Simulation summary

MgScIr4 (F-43m) by hybrid DFT (HSE06) → cell volume V 391.5 Å³, number of formula units Z 4
KCaBrI2 (P21/m) by hybrid DFT (HSE06) (remark: doubtful: it relaxed to a cell whose proportions differ from the given one's by over 8%) → cell volume V (Z = 2) 440.6 Å³
Sr2SnI6 (R-3m) by rev-vdW-DF2 → cell volume V (hexagonal axes) 1182 Å³, number of formula units Z 3
Ti3Sn (I4/mmm) by DFT-PBEsol → cell volume V 139.6 Å³, number of formula units Z 2
CaAg2S2 (P-3m1) by DFT (r2SCAN) → cell volume V (5 atoms) 103.6 Å³
InAuS (R-3m) by DFT (r2SCAN) → cell volume V (hexagonal axes, 36 atoms) 888.0 Å³
ZrNbMoN5 (P21/c) by DFT (r2SCAN) → cell volume V 426.9 Å³, number of formula units Z 4
Na2Te (P63/mmc) by PBE+D4 → cell volume V (6 atoms) 163.7 Å³
Nb2PtAu (I4/mmm) by r2SCAN+rVV10 → cell volume V 132.4 Å³, number of formula units Z 2
ScMo2Al2In2 (Imm2) by DFT (r2SCAN) → cell volume V (Z = 2) 256.0 Å³, volume per atom 18.28 Å³
AlP (P63/mmc) by DFT (r2SCAN) → cell volume V (Z = 2) 78.21 Å³
Ge3Si4C3 (Cm) by GFN1-xTB (tight binding) → cell volume V (Z = 2) 310.0 Å³
alpha-Ti (P63/mmc) by mBEEF → cell volume V 34.16 Å³, number of atoms in the cell 2
ScPtAg (P21/m) by hybrid DFT (HSE06) → cell volume V 108.5 Å³, number of atoms in the cell 6, volume per atom 18.08 Å³
C14 NbFe2 by DFT-PBEsol → cell volume V 148.4 Å³, number of formula units Z 4, volume per atom 12.37 Å³
WZnAl2 (I-4m2) by LDA+SOC → cell volume V 112.9 Å³, number of atoms in the cell 8
MgZn3F8 (Immm) by TM → cell volume V 275.3 Å³, number of formula units Z 2, volume per atom 11.47 Å³
Ti4CSb2 (I4/mmm) by DFT (r2SCAN) → cell volume V (14 atoms) 246.1 Å³
Mg16Sb8N23Cl (P1) by r2SCANh → cell volume V 660.0 Å³, number of formula units Z 1
TiZrSb (I4/mmm) by SOGGA → cell volume V 242.0 Å³, number of formula units Z 4
Y2CuAl3 (Cm) by MACE-MPA-0 (machine-learned potential) → cell volume V 245.4 Å³, number of formula units Z 2
L10 PdZn (P4/mmm) by PET-OMAD-S (machine-learned potential) → cell volume V 27.41 Å³, number of atoms in the cell 2, volume per atom 13.70 Å³
MnFeF4 (Cmmm) by DFT-PBEsol → cell volume V 148.2 Å³, number of formula units Z 2, volume per atom 12.35 Å³
C54 TiSi2 (Fddd) by DFT-PBEsol → cell volume V (24 atoms) 330.9 Å³